According to r2SCAN, Ti₅Ni₄Ir (P4/mmm) has a volume scaling exponent of the magnetic moment of 3.83 and a bulk modulus under hydrostatic loading of 170 GPa.

At the r2SCAN with HSE06 band edges level, an arsenic vacancy in CaMg(AsO₄)F (C2/c) shows a (3+/2+) CTL above the VBM of 0.45 eV, a (3+/2+) CTL below the CBM of 5.87 eV, a (2+/+) CTL above the VBM of 2.17 eV, a (2+/+) CTL below the CBM of 4.14 eV, a (+/0) CTL above the VBM of 3.00 eV and a (+/0) CTL below the CBM of 3.32 eV.